Simulation summary

According to PET-OMAD-S (machine-learned potential), TiSi4C5 (space group #44) has a unit cell volume of 217.6 Å³ and a number of atoms in the cell of 20.